Simulation summary

crystal	space group	theory	remark	result	observed
InPrK2I6	R3, #146	r2SCAN+rVV10	4f levels left out	E_hull 72 meV per atom; ρ 3.89 g/cm³; formation enthalpy with spin-orbit coupling -1.378 eV atom⁻¹	-
RbYCl4	C2/c	r2SCAN+rVV10	-	E_hull 52 meV per atom; cohesion energy 4.31 eV atom⁻¹; ρ 2.79 g/cm³	-
FeSi2	Cmce	r²SCAN	-	E_hull 0.0 meV per atom; cohesion energy 4.95 eV atom⁻¹; ρ 5.08 g/cm³	density = 4.93 g/cm³ (β, orthorhombic, X-ray)
IrNbMg2	F-43m, #216	r²SCAN	-	E_hull 63 meV per atom; cohesion energy 4.58 eV atom⁻¹; ρ 8.47 g/cm³; formation enthalpy with spin-orbit coupling -0.332 eV atom⁻¹	-
C4H2Cl2O3	P-1, #2	r2SCAN+rVV10	-	E_hull 232 meV per atom; cohesion energy 4.81 eV atom⁻¹; ρ 1.98 g/cm³	-
AgCuF5	C2/m	r2SCAN+U+rVV10	-	E_hull 42 meV per atom; ρ 4.46 g/cm³	-
Cs3Ac3ThSe8	R-3m	r2SCAN+rVV10	-	E_hull 33 meV per atom; cohesion energy 4.86 eV atom⁻¹; ρ 5.40 g/cm³; formation enthalpy with spin-orbit coupling -2.070 eV atom⁻¹	-
C14H7NaO8	P-1, #2	r2SCAN+rVV10	-	E_hull 170 meV per atom; cohesion energy 5.56 eV atom⁻¹; ρ 1.90 g/cm³	-
AlInCdTeSe3	P1, #1	r2SCAN+rVV10	-	E_hull 27 meV per atom; cohesion energy 3.37 eV atom⁻¹; ρ 5.14 g/cm³; formation enthalpy with spin-orbit coupling -0.744 eV atom⁻¹	-
MoRb2Se2S	C2/m, #12	r2SCAN+rVV10	-	E_hull 31 meV per atom; cohesion energy 3.75 eV atom⁻¹; ρ 3.85 g/cm³	-
PaNaCsCl6	P-31c, #163	r2SCAN+rVV10	-	E_hull 40 meV per atom; cohesion energy 4.14 eV atom⁻¹; ρ 3.06 g/cm³; formation enthalpy with spin-orbit coupling -2.291 eV atom⁻¹	-
TiPbO4	I41md, #109	r²SCAN	-	E_hull 75 meV per atom; cohesion energy 5.21 eV atom⁻¹; ρ 7.27 g/cm³; formation enthalpy with spin-orbit coupling -2.027 eV atom⁻¹	-
LaLiCs2At6	Fm-3m, #225	r2SCAN+rVV10	-	E_hull 23 meV per atom; ρ 5.81 g/cm³; formation enthalpy with spin-orbit coupling -1.331 eV atom⁻¹	-
Al4BaO7	Pmn21, #31	r²SCAN	-	E_hull 38 meV per atom; cohesion energy 6.31 eV atom⁻¹; ρ 3.66 g/cm³	-
LiSrAlSb2	P3m1	r2SCAN+rVV10	-	E_hull 41 meV per atom; cohesion energy 3.34 eV atom⁻¹; ρ 4.37 g/cm³; formation enthalpy with spin-orbit coupling -0.756 eV atom⁻¹	-
V2MgTe2O10	P-1, #2	r²SCAN	-	E_hull 0.0 meV per atom; cohesion energy 4.96 eV atom⁻¹; ρ 4.95 g/cm³; formation enthalpy with spin-orbit coupling -2.023 eV atom⁻¹	-
K2Li2HfSe4	C2/m	r²SCAN	-	E_hull 0.0 meV per atom; cohesion energy 3.90 eV atom⁻¹; ρ 4.47 g/cm³; formation enthalpy with spin-orbit coupling -1.527 eV atom⁻¹	-
BaAmO3	Imma	r²SCAN	-	E_hull 0.0 meV per atom; cohesion energy 5.65 eV atom⁻¹; ρ 8.53 g/cm³; formation enthalpy with spin-orbit coupling -3.162 eV atom⁻¹	BaAmO3 (Pm-3m): formation enthalpy = -1544.6 kJ/mol (298.15 K)
SrCa2Cl6	P-31m	r2SCAN+rVV10	-	E_hull 31 meV per atom; cohesion energy 4.40 eV atom⁻¹; ρ 2.43 g/cm³	-
CeNiF6	Fm-3m	r2SCAN+U	-	E_hull 50 meV per atom; ρ 3.62 g/cm³	-
Gd2Te4O11	C2/c, #15	r²SCAN	-	E_hull 0.0 meV per atom; cohesion energy 4.81 eV atom⁻¹; ρ 6.56 g/cm³; formation enthalpy with spin-orbit coupling -1.949 eV atom⁻¹	-
Ca3CuNi2P4O16	C2/c, #15	r2SCAN+U	-	E_hull 0.0 meV per atom; ρ 3.55 g/cm³	-
AlCuAgF6	P-31c, #163	r²SCAN	-	E_hull 50 meV per atom; cohesion energy 4.29 eV atom⁻¹; ρ 4.41 g/cm³	-
GdLaH2Cl4	P-6m2, #187	r2SCAN+rVV10	-	E_hull 32 meV per atom; cohesion energy 4.41 eV atom⁻¹; ρ 4.28 g/cm³	-
RhBiO3	C2/m, #12	r²SCAN	-	E_hull 42 meV per atom; cohesion energy 4.31 eV atom⁻¹; ρ 9.06 g/cm³; formation enthalpy with spin-orbit coupling -0.980 eV atom⁻¹	-
BaLi3Sb2	C2/m, #12	r2SCAN+rVV10	-	E_hull 18 meV per atom; cohesion energy 3.03 eV atom⁻¹; ρ 4.33 g/cm³; formation enthalpy with spin-orbit coupling -0.917 eV atom⁻¹	-
PtCoCuS4	Imma, #74	r²SCAN	-	E_hull 0.0 meV per atom; cohesion energy 4.25 eV atom⁻¹; ρ 6.47 g/cm³; formation enthalpy with spin-orbit coupling -0.517 eV atom⁻¹	-
Sc2MnRb2S6	C2/m, #12	r²SCAN	-	E_hull 31 meV per atom; cohesion energy 4.42 eV atom⁻¹; ρ 3.10 g/cm³	-
cubic SrVO3	Pm-3m	r2SCAN+U	-	E_hull 12 meV per atom; ρ 5.45 g/cm³	-
ThTe2At2	C2/m, #12	r2SCAN+rVV10	-	E_hull 0.0 meV per atom; ρ 7.16 g/cm³; formation enthalpy with spin-orbit coupling -0.945 eV atom⁻¹	-
Cu2RbSbBr6	R-3, #148	r2SCAN+rVV10	-	E_hull 89 meV per atom; cohesion energy 2.82 eV atom⁻¹; ρ 3.96 g/cm³; formation enthalpy with spin-orbit coupling -0.737 eV atom⁻¹	-
RuP3O9	C2/c, #15	r²SCAN	-	E_hull 16 meV per atom; cohesion energy 5.23 eV atom⁻¹; ρ 3.46 g/cm³	-